1. cubic ZrO2 in Fm-3m: vdW-DF-cx cell volume V (Z = 4) 131.6 Å³
2. Ag$_{2}$MgSiS$_{2}$Se$_{2}$ in C2: PET-MAD-S 1.6 (machine-learned potential) cell volume V 372.3 Å³, number of formula units Z 2
3. Al$_{3}$TiHfC$_{4}$ in P$\bar{6}$m2: PET-OMat-S (machine-learned potential) cell volume V (18 atoms) 204.8 Å³
4. In$_{2}$CdSe$_{4}$ in C2: DFT-PBEsol cell volume V (14 atoms) 395.1 Å³
5. ZrTi5N4O6 in Cm: DFT-PBE cell volume V 388.8 Å³, number of formula units Z 2
6. Sn$_{3}$C$_{5}$ in P$\bar{4}$3m: PET-OMat-S (machine-learned potential) cell volume V 105.0 Å³, number of formula units Z 1
7. ordered Ge$_{0.25}$Si$_{0.75}$ in Cm: MACE-MPA-0 (machine-learned potential) cell volume V 539.6 Å³, number of atoms in the cell 24, volume per atom 22.49 Å³
8. Sn$_{2}$ReHfS$_{8}$ in C2/m: DFT-r2SCAN cell volume V (24 atoms) 552.5 Å³, volume per atom 23.02 Å³
9. MgPd2In in Fm-3m: DFT-r2SCAN cell volume V (16 atoms) 266.5 Å³, volume per atom 16.65 Å³
10. AlInLi$_{2}$Se$_{2}$S$_{2}$ in C2: DFT-r2SCAN cell volume V 362.6 Å³, number of formula units Z 2
11. GaZn$_{2}$AgS$_{4}$ in I$\bar{4}$2m: DFT-r2SCAN cell volume V (Z = 2) 328.0 Å³
12. AlGaP$_{2}$ in R3m: GFN1-xTB (tight binding) cell volume V (hexagonal axes) 263.2 Å³, number of formula units Z 3
13. AgPdZrMg in F$\bar{4}$3m: mBEEF cell volume V (Z = 4) 286.8 Å³
14. Zn$_{3}$CdTe$_{4}$ in Amm2: DFT-PBE cell volume V 495.0 Å³, number of formula units Z 2
15. AuAg$_{3}$Mg$_{4}$ in Im$\bar{3}$m: PET-OMAD-S (machine-learned potential) cell volume V 280.3 Å³, number of atoms in the cell 16, volume per atom 17.52 Å³
16. Co$_{3}$Ni$_{2}$ in R$\bar{3}$m: DFT-r2SCAN cell volume V (hexagonal axes, 15 atoms) 159.2 Å³
17. Hg$_{2}$Mn$_{5}$S$_{6}$Se in Imm2: DFT-HSE06 (remark: not the ground state) cell volume V (28 atoms) 677.3 Å³, volume per atom 24.19 Å³
18. Hg4Se3Te in Amm2: DFT-HSE06 cell volume V 495.1 Å³, number of formula units Z 2
19. foordite Nb$_{2}$SnO$_{6}$: DFT-r2SCAN cell volume V 469.4 Å³, number of atoms in the cell 36
20. β-PbO in Pbcm: PBE+D3(BJ) cell volume V (8 atoms) 155.5 Å³
21. MoPt2-type Pt$_{2}$V: MEAM (force field) cell volume V 86.30 Å³, number of atoms in the cell 6
22. Y11N13 in P4/mmm: DFT-r2SCAN cell volume V 366.7 Å³, number of atoms in the cell 24, volume per atom 15.28 Å³
23. Pt$_{3}$CeSi in P4mm: DFT-r2SCAN cell volume V 91.75 Å³, number of atoms in the cell 5
24. BaAg2Ga in R-3m: DFT-PBEsol cell volume V (hexagonal axes) 308.9 Å³, number of formula units Z 3